DFT results

According to r²SCAN+rVV10, Cl$_{6}$NaPuRb (No. 163) has a hole mass (in the ab plane) of 8.6 m_e and a hole mass (along c) of 47 m_e. At the r²SCAN with HSE06 band edges level, the point defect $\mathrm{Pr_{Na}}$ in BNa$_{2}$O$_{3}$Rb (No. 59) (remark: further charges may be stable; 4f levels left out) shows a transition level above valence band (+2/+1) of 3.56 eV, a transition level below conduction band (+2/+1) of 1.29 eV and a transition level above valence band (+1/0) of 4.65 eV. According to r²SCAN, cubic H$_{3}$Tb has a sunlight absorbed by an opaque piece of 62 %, a daylight through a 10 nm film of 34 % and a mean interband ε2 from 800 to 2500 nm of 7.5. According to r²SCAN, a chemically disordered alloy of Ca$_{0.5}$Sr$_{0.5}$Rh$_{2}$Ge$_{2}$ (No. 139) has a formation energy of -0.85 eV/atom. At the PET-MAD-S 1.6 (machine-learned potential) level, CsF$_{6}$LiZr (No. 149) shows a volume of 18.5 Å³/atom. At the r²SCAN level, HfZr3Rh4 (P4/mmm) shows an interband ε2 (3 eV) of 10 and an interband ε2 (5 eV) of 13. According to an independent-particle absorption spectrum (r²SCAN, shifted to HSE06's gap), AlFO$_{3}$Sr$_{2}$ (No. 129) (gap: HSE06, wavelength: 589, thickness: 500) has a calculated height of the onset of absorption above the band gap of 0.92 eV, a refractive index at 589 nm of 1.75 and a birefringence at 589 nm of 0.019. At the HSE level, the (010) facet of Ag$_{5}$Al (No. 65) (6.0 Å film) shows a calculated band gap of 0.00 eV. According to r²SCAN, a neutral Zr vacancy in ZrIrIn5 (P4/mmm) (28-atom cell, from the pure elements) has a formation energy of 0.38 eV. At the GGA-PBEsol level, Ge$_{2}$PV$_{6}$ (No. 189) shows a calculated band gap of 0.00 eV. At the HSE level, InN$_{8}$Na$_{4}$Np$_{3}$ (No. 12) shows a calculated band gap of 1.61 eV. According to r²SCAN with HSE06 band edges, the point defect $\mathrm{Sb_{Se}}$ in AuCuSe$_{4}$ (No. 11) (site 4f at 0.1 0.5 0.31, in the growth that favours it most) has a formation energy with Fermi level in mid gap of 1.35 eV. At the r²SCAN+rVV10 level, AuBr$_{3}$I$_{2}$Rb$_{6}$ (No. 12) shows a field gradient Vzz (I) of 1.61 ×10²¹ V/m², a field gradient's asymmetry (I) of 0.84, a quadrupole coupling size (I) of 26.8 MHz and a highest NQR line (I) of 7.29 MHz. According to r²SCAN, Ag$_{2}$Al$_{3}$Ta (No. 99) has a lowest optical phonon at the zone centre (negative if imaginary) of 40.26 cm⁻¹. According to r²SCAN, Cl$_{4}$Cs$_{2}$I$_{2}$Sn (No. 139) has a hole mass (harmonic mean over directions) of 1.223 m_e and a highest zone-centre vibration of the computed cell of 279.4 cm⁻¹. According to r²SCAN, AsCV$_{3}$ (No. 63) has a density of 6.65 g/cm³, an energy above competing phases of 23 meV/atom, a cohesive energy of 5.50 eV/atom and a states at Fermi level of 0.66 per eV per atom. According to r²SCAN, Sr3Ca7Pt4 (C2/m) has a states at Fermi level with spin-orbit coupling of 0.60 per eV per atom. At the r²SCAN level, Lu2AgCuO4 (P-6m2) shows a density of 8.01 g/cm³, an energy above competing phases of 82 meV/atom and a cohesive energy of 5.83 eV/atom. At the GGA-PBEsol level, AsCaCo$_{2}$P (No. 107) shows a density of 5.979 g/cm³, a mean distance to the nearest neighbour of 2.381 Å, a lattice constant a of 3.863 Å, a lattice constant c of 9.822 Å and a mean distance from the Ca site to its 16 nearest neighbours of 3.075 Å. According to r²SCAN, PPtY (No. 187) has a root mean square Fermi speed of 0.61 ×10⁶ m/s, a coupling weighted logarithmic mean phonon energy of 15 meV, a coupling weighted root mean square phonon energy of 19 meV, a lambda times mean square phonon energy of 150 meV², a phonon energy below which half of lambda lies of 15 meV and a highest phonon energy of 46 meV. At the r²SCAN level, AuIn$_{3}$Sr$_{2}$ (No. 8) shows an elastic constant (C44) of 29.5 GPa, an elastic constant (C55) of 22.8 GPa, an elastic constant (C66) of 28.8 GPa, an elastic constant (C15) of 1.8 GPa, an elastic constant (C25) of 8.0 GPa and an elastic constant (C35) of -0.6 GPa. At the WC level, CaMgAgAuGa (C2221) shows a density of states within about 0.2 eV of the Fermi level of 0.449 states/eV per atom. According to HSE06 + spin-orbit coupling, electron carriers in AgLaS$_{2}$SeSr (No. 63) has a Seebeck coefficient at 600 K (doping 1e+18 per cm³) of -586 μV/K, a Seebeck coefficient at 600 K (doping 1e+19 per cm³) of -389 μV/K, a Seebeck coefficient at 600 K (doping 1e+20 per cm³) of -199 μV/K and a Seebeck coefficient at 600 K (doping 1e+21 per cm³) of -64 μV/K. At the r²SCAN level, AuHf4S8 (F-43m) shows a permittivity at 633 nm (ε1) of 9.7 and a permittivity at 633 nm (ε2) of 1.5.